Within HSE06 + SOC, valence-band holes in BaSrMgAsP (space group #36) is found to have a (S²σ/τ)_max at T = 300 K subject to abs(S) ≥ 100 μV/K of 6.3 ×10¹⁰ W/(m K² s). Electrons in Ca2NF (space group Fd-3m) was studied in r²SCAN + SOC, where its (S²σ/τ)_max at T = 600 K subject to abs(S) ≥ 100 μV/K equals 7.7 ×10¹⁰ W/(m K² s) and its (S²σ/τ)_max at T = 900 K subject to abs(S) ≥ 100 μV/K equals 20 ×10¹⁰ W/(m K² s). Within r²SCAN + SOC, valence-band holes in Sb2SiTe4 (space group #166) (remark: The undoped crystal's own electrons and holes change the coefficient by 10 μV/K or more up to 10¹⁸ per cm³ at 300 K, up to 10¹⁹ at 600 K and up to 10²⁰ at 900 K, and the second set's often at heavier doping and lower temperature too. Those values hang on the gap, and on giving electrons and holes the same relaxation time. r2SCAN usually makes a gap too narrow. HSE06 gives these bands a gap of 0.13 eV) is found to have a highest power factor normalised by the relaxation time at 300 K of 23 ×10¹⁰ W/(m K² s) and a highest power factor normalised by the relaxation time at 600 K of 57 ×10¹⁰ W/(m K² s). Within HSE06 + SOC, electrons in the conduction band of CaSO4·2H2O gypsum is found to have a highest power factor normalised by the relaxation time at 300 K of 3.0 ×10¹⁰ W/(m K² s), a highest power factor normalised by the relaxation time at 600 K of 8.4 ×10¹⁰ W/(m K² s) and a highest power factor normalised by the relaxation time at 900 K of 15 ×10¹⁰ W/(m K² s). Within r²SCAN + SOC, valence-band holes in MgSe2O5 (space group #60) is found to have a highest power factor normalised by the relaxation time at 300 K of 7.3 ×10¹⁰ W/(m K² s), a highest power factor normalised by the relaxation time at 600 K of 17 ×10¹⁰ W/(m K² s) and a highest power factor normalised by the relaxation time at 900 K of 25 ×10¹⁰ W/(m K² s). Within HSE06 + SOC, electrons in the conduction band of InSbSe4 (space group #10) is found to have a highest power factor normalised by the relaxation time at 300 K of 4.8 ×10¹⁰ W/(m K² s), a highest power factor normalised by the relaxation time at 600 K of 11 ×10¹⁰ W/(m K² s) and a highest power factor normalised by the relaxation time at 900 K of 21 ×10¹⁰ W/(m K² s). Within HSE06 + SOC, valence-band holes in YOF (space group #62) is found to have a highest power factor normalised by the relaxation time at 300 K of 35 ×10¹⁰ W/(m K² s), a highest power factor normalised by the relaxation time at 600 K of 71 ×10¹⁰ W/(m K² s) and a highest power factor normalised by the relaxation time at 900 K of 90 ×10¹⁰ W/(m K² s). Within r²SCAN + SOC, valence-band holes in monoclinic Na3ScF6 (remark: The holes are so heavy that they may hop rather than move in bands, which the calculation assumes) is found to have a highest power factor normalised by the relaxation time at 300 K of 3.8 ×10¹⁰ W/(m K² s). Within HSE06 + SOC, electrons in the conduction band of Ba2SiSe3S (space group #11) is found to have a highest power factor normalised by the relaxation time at 300 K of 6.9 ×10¹⁰ W/(m K² s), a highest power factor normalised by the relaxation time at 600 K of 19 ×10¹⁰ W/(m K² s) and a highest power factor normalised by the relaxation time at 900 K of 32 ×10¹⁰ W/(m K² s). Within r²SCAN + SOC, electrons in SrWN3 (space group P1) (remark: The undoped crystal's own electrons and holes change the coefficient by 10 μV/K or more up to 10¹⁸ per cm³ at 900 K, and the second set's often at heavier doping and lower temperature too. Those values hang on the gap, and on giving electrons and holes the same relaxation time. r2SCAN usually makes a gap too narrow. HSE06 gives these bands a gap of 1.92 eV) is found to have a highest power factor normalised by the relaxation time at 300 K of 12 ×10¹⁰ W/(m K² s), a highest power factor normalised by the relaxation time at 600 K of 24 ×10¹⁰ W/(m K² s) and a highest power factor normalised by the relaxation time at 900 K of 34 ×10¹⁰ W/(m K² s). Within HSE06 + SOC, valence-band holes in gray Se is found to have a highest power factor normalised by the relaxation time at 300 K of 37 ×10¹⁰ W/(m K² s), a highest power factor normalised by the relaxation time at 600 K of 68 ×10¹⁰ W/(m K² s) and a highest power factor normalised by the relaxation time at 900 K of 93 ×10¹⁰ W/(m K² s). Within hybrid DFT (HSE06), electrons in the conduction band of Li3TbBi2 (space group #164) is found to have a (S²σ/τ)_max at T = 300 K subject to abs(S) ≥ 100 μV/K of 11 ×10¹⁰ W/(m K² s) and a (S²σ/τ)_max at T = 600 K subject to abs(S) ≥ 100 μV/K of 43 ×10¹⁰ W/(m K² s).